compound  space group  functional  remark  result
rhombohedral copper(III) fluoride  R-3c, no. 167  DFT-HSE06  -  cell volume V (hexagonal axes) 274.3 Å³; number of formula units Z 6
monoclinic O6ScV2  C2/m, no. 12  DFT-PBEsol  -  cell volume V 242.8 Å³; number of atoms in the cell 18
tetragonal PdPtSi  I-4m2, no. 119  PET-OMAD-S (machine-learned potential)  doubtful  cell volume V 90.54 Å³; number of atoms in the cell 6
trigonal Li2S2Sr  P-3m1, no. 164  vdW-DF3-opt2  -  cell volume V (5 atoms) 100.3 Å³
orthorhombic CsCu2I3  Cmcm, no. 63  DFT-r2SCAN  -  cell volume V (24 atoms) 857.8 Å³
Au2TlGa3  Fmm2  PET-OMAD-S (machine-learned potential)  -  cell volume V 461.4 Å³; number of atoms in the cell 24
orthorhombic Al3BN4  Imm2, no. 44  DFT-HSE06  -  cell volume V 149.9 Å³; number of formula units Z 2
monoclinic Co2MnTe6  C2/m, no. 12  r2SCAN+rVV10  -  cell volume V 441.7 Å³; number of formula units Z 2; volume per atom 24.54 Å³
tetragonal AgAlCuGaO4  I-4, no. 82  GAM  -  cell volume V (16 atoms) 210.8 Å³
trigonal Bi3GaTe6  P31m, no. 157  r2SCAN+rVV10  -  cell volume V (Z = 2) 689.0 Å³
Rb2Na4Mn2O5  P42/mnm  PBE+U  -  cell volume V (Z = 2) 469.0 Å³
orthorhombic CdCu4Li5  Cmmm, no. 65  PET-OMat-S (machine-learned potential)  -  cell volume V (Z = 2) 288.0 Å³
BaIrSb  I41md  DFT-r2SCAN  -  cell volume V (12 atoms) 342.6 Å³
monoclinic molybdenum diphosphide  C2/m, no. 12  SevenNet-l3i5 (machine-learned potential)  -  cell volume V (12 atoms) 178.3 Å³
orthorhombic antimony phosphate  Cmcm, no. 63  DFT-PBEsol  -  cell volume V 326.2 Å³; number of formula units Z 4
monoclinic S6TiZr  Pm, no. 6  rVV10  -  cell volume V 162.4 Å³; number of formula units Z 1
rhombohedral GaInMgO4  R3m, no. 160  revTPSS  -  cell volume V (hexagonal axes) 248.9 Å³; number of atoms in the cell 21
orthorhombic GaO3Tb  Pnma, no. 62  r2SCAN+U  -  cell volume V (20 atoms) 220.6 Å³
monoclinic Ru2SSb2Te  P21, no. 4  DFT-PBE  -  cell volume V 249.4 Å³; number of formula units Z 2
LiYbSe2  R-3m  DFT-PBEsol  -  cell volume V (hexagonal axes) 257.8 Å³; number of formula units Z 3
orthorhombic GeNiPdSi  Pmc21, no. 26  DFT-PBEsol  -  cell volume V (8 atoms) 110.4 Å³
orthorhombic AlAs5Ga4  Imm2, no. 44  MACE-MPA-0 (machine-learned potential)  -  cell volume V 471.6 Å³; number of formula units Z 2
V4W  R-3m  DFT-PBEsol  -  cell volume V (hexagonal axes) 202.3 Å³; number of atoms in the cell 15; volume per atom 13.48 Å³
trigonal Mo2S7SeW2  P3m1, no. 156  GFN1-xTB (tight binding)  -  cell volume V (12 atoms) 209.9 Å³